Computed values

r²SCAN predicts that Hg2AgBS4 (Pmn21, orthorhombic) has a stiffness coefficient c11 of 90.9 GPa, a stiffness coefficient c12 of 52.5 GPa, a stiffness coefficient c13 of 48.1 GPa, a stiffness coefficient c22 of 97.1 GPa, a stiffness coefficient c23 of 51.0 GPa and a stiffness coefficient c33 of 117 GPa.
r²SCAN predicts that AgZrSi2O7 (C2) has an Ag 4d orbital occupancy per atom of 9.4, an occupied Ag 4d band centre relative to the VBM of -2.42 eV, a Zr 4d orbital occupancy per atom of 1.7, an occupied Zr 4d band centre relative to the VBM of -3.73 eV, a Si 3p orbital occupancy per atom of 0.9 and an occupied Si 3p band centre relative to the VBM of -4.45 eV.
r²SCAN with spin–orbit coupling predicts that LiCrV2O7 (C2) has a MAE/V of 0.0016 MJ/m³, a magnetocrystalline anisotropy energy of 0.0013 meV per magnetic atom and a spin magnetization of 0.27 T.
r²SCAN+rVV10 predicts that HfGe2O6 (P42/mnm, tetragonal) has a density of 7.50 g cm⁻³, a decomposition energy (negative if stable) of 110 meV atom⁻¹ and a cohesion energy of 6.01 eV/atom.
the study of adsorption in HSE06 (starting from r²SCAN's structures) gives the Ga2Mg5(112) surface (Ibam, orthorhombic) a ΔE_Cl* (HSE06) of -2.162 eV.
r²SCAN gives a substitutional Ta impurity at the Ti site (Ta_Ti) (12-fold site) in Co2Ti5 (P-1, triclinic) (1 in 20) a unit cell dimension a of 5.567 angstrom, a lattice parameter b of 5.649 angstrom, a unit cell dimension c of 7.396 angstrom, a ⟨dNN⟩ (dopant site, 12-fold coordination) of 2.761 angstrom and a relative change in mean atomic volume of 0.791 %.
r²SCAN predicts that the (110) surface of Ta4Ga2N (P4/mmm) has a surface energy of 1.79 J m⁻².
r²SCAN+rVV10 predicts that Cu3(SeO3)2Br2 (C2/m) (remark: without LO-TO splitting) has a top zone-centre optical mode of 832 cm-1.
r²SCAN gives Na5H7S4O18 (P-1, triclinic) an E_hull of 4 meV atom⁻¹, a cohesion energy of 4.08 eV/atom and a density of 2.43 g cm⁻³.
r²SCAN+rVV10 predicts that C14H28N4O18S2V2 (P-1, triclinic) has an electron DOS effective mass of 16 m_e, a NC (300 K) of 1.7e+21 cm^-3, an energy offset of the next same-spin conduction band of 0.41 eV, a mh* (DOS) of 24 m_e, an effective density of states at the valence band edge at 300 K of 3e+21 cm^-3 and a separation of the two highest valence bands in the VBM spin channel of 1.56 eV.
r²SCAN predicts that Sc3Pt2In3 (Cmcm) has a density of 8.64 g cm⁻³, a decomposition energy (negative if stable) of 158 meV atom⁻¹, a cohesion energy of 4.63 eV/atom and a D(EF) of 0.54 per eV per atom.
r²SCAN gives iron tetraboride deposited on 4H-SiC(000-1) a γ_int of 1.26 J m⁻².
r²SCAN+U predicts that CrK3F6 (Fm-3m, cubic) has a Weiss temperature of -1.1 K.
an optimally tuned hybrid (PBE-based) gives ScGa7N8 (Cm) a tuned short-range exact-exchange admixture of 20.8 % and a spread Ω of the Wannier function used in the optimal tuning of 1.68 Å².
r²SCAN+U predicts that AlFeMg2KSi3O12 (P1, triclinic) has a Vzz at the Al nucleus of 0.99 ×10²¹ V/m², an asymmetry parameter of the electric field gradient at Al of 0.43, an unsigned quadrupole coupling constant (QCC) of Al of 3.50 MHz and a highest nuclear quadrupole resonance frequency of aluminum of 1.02 MHz.
r²SCAN gives Sn2Cu4Ca (I4/mcm, tetragonal) a shear modulus G of 33.0 GPa, an E of 88.1 GPa, a transverse contraction ratio of 0.34, a density of 7.08 g cm⁻³, a bulk modulus B of 88.4 GPa and a universal anisotropy factor AU of 1.9.